DFT results

| Formula | Space group | System | Functional | Remark | Result |
|---|---|---|---|---|---|
| orthorhombic Co5Zr2B4 | Fmmm | - | r2SCAN | - | mean Bader charge on zirconium atoms 1.74 e; mean Bader charge on cobalt atoms -0.32 e; mean Bader charge on boron atoms -0.47 e |
| Cd5Hg3S8 | P3m1 | -2% biaxial strain in the (0001) plane | HSE06 | without LO-TO splitting | maximum zone-center phonon frequency (no LO-TO splitting) 303 cm⁻¹ |
| rhombohedral CuAgF6 | R-3 | - | rVV10 | - | magnetic moment per atom 0.00 Bohr magnetons per atom |
| tetragonal Ni5Co4Fe4 | I4/m | - | r2SCAN | - | magnetisation μ0M 1.83 T; spin polarization of the density of states at the Fermi level -52 % |
| monoclinic Pd5Sr6O15 | C2 | interstitial hydrogen atom | r2SCAN with HSE06 band edges | - | transition level ε(+/0) measured from the VBM 1.71 eV; transition level ε(+/0) measured down from the CBM 0.84 eV; transition level ε(0/-) measured from the VBM 2.33 eV; transition level ε(0/-) measured down from the CBM 0.22 eV |
| monoclinic CuSO4 | P21/m | 300 K | r2SCAN+rVV10 | - | phononic part of the thermal conductivity 1.6 W/(m K); κ_lat without phonon-isotope scattering 1.6 W/(m K); phonon thermal conductivity κph in grains of size 100 nm 1.4 W/(m K); phonon thermal diffusivity 0.71 mm²/s; volumetric heat capacity at constant volume 2.25 MJ/(m³ K); heat-capacity-weighted mean anharmonic linewidth relative to frequency (%) 4.4 |
| monoclinic Zn2Cu6Si | C2/m | - | r2SCAN | - | real part of the dielectric function at 633 nm -13; dielectric loss factor ε″ at 633 nm wavelength 11 |
| monoclinic Al3InN4 | Cm | - | r2SCAN | - | electronic contribution to the dielectric constant 4.81; frequency of the lowest Γ-point optical mode 139 cm⁻¹; wavenumber of the highest vibrational mode at the Brillouin zone center with TO–LO splitting 851 cm⁻¹; mean infrared-active phonon frequency 562 cm⁻¹ |
| tetragonal Bi2LuO4Cl | P4/mmm | free holes | r2SCAN + spin-orbit coupling | - | thermoelectric power (TEP) at 600 K with doping of 1e+18 per cubic centimetre 667 μV/K; thermoelectric power (TEP) at 600 K with doping of 1e+19 per cubic centimetre 470 μV/K; thermoelectric power (TEP) at 600 K with doping of 1e+20 per cubic centimetre 279 μV/K; thermoelectric power (TEP) at 600 K with doping of 1e+21 per cubic centimetre 140 μV/K |
| rhombohedral Sn2CuSeS3 | R-3m | - | r2SCAN | - | DOS at EF with SOC 0.39 per eV per atom |
| AgCuZnSiTe4 | I-4 | (110) surface, ending in half a plane of AgCuTe2 over Te | r2SCAN+rVV10 | - | calculated surface bandgap Eg 0.46 eV |
| tetragonal NiSbO4 | I41md | - | r2SCAN+U | - | reflectance at a wavelength of 450 nm 11 %; reflectance at a wavelength of 550 nm 14 %; reflectance at a wavelength of 633 nm 33 %; reflectance at a wavelength of 650 nm 37 % |